Calculations on V5SiB2 T2 phase with r²SCAN yield a Fermi-level density of states of 0.42 per eV per atom.
With r²SCAN, we obtain for LaBa2TeO6 (space group I4/m, tetragonal) a Fermi-level density of states of 0.26 per eV per atom.